First-principles data

Crystal; Space group; System; Method; Result
SrCa4Te5; I4/mmm; -; r²SCAN + spin-orbit coupling; intrinsic Seebeck coefficient at 900 K -242 μV/K
Fe2Pd3CuAl6; P-3m1; double counting: fixed, bands: pbesol, kelvin: 600; PBEsol+DMFT at 600 K with a fixed double counting, paramagnetic; "energy gap from paramagnetic DMFT 0.0 eV; ratio of the DMFT effective mass to the band mass 2.42; DMFT electronic specific heat coefficient per formula unit 34.5 mJ/(mol K²); max. long-lived local moment mz (DMFT, PM phase) 0.89 Bohr magnetons; maximum root-mean-square z component of the instantaneous local moment in DMFT 1.84 Bohr magnetons"
NbV₂; No. 194; -; r2SCAN; "free-carrier plasma frequency 2.42 eV; RMS Fermi velocity 1.98 ×10⁵ m/s; product of resistivity and mean free path 18.8 ×10⁻¹⁶ Ω m²; lowest plasma frequency ωp 2.41 eV; plasma frequency along the direction where it is highest 2.44 eV; ρλ product along the best axis 18.4 ×10⁻¹⁶ Ω m²"
Ag₅AuSn₂; No. 55; 119Sn Mössbauer parameters; r2SCAN; "tin isomer shift referenced to SnO₂ or CaSnO₃ 2.14 mm/s; electric quadrupole splitting at the tin nucleus -0.04 mm/s"